Simulation summary

According to SevenNet-0 (machine-learned potential), Ni2SiO4 spinel has a unit cell volume of 536.6 Å³, a number of formula units Z of 8 and a volume per atom of 9.583 Å³.
At the PET-OMat-S (machine-learned potential) level, CeCoAs2 (space group P4/nmm) shows a unit cell volume (Z = 2) of 152.2 Å³.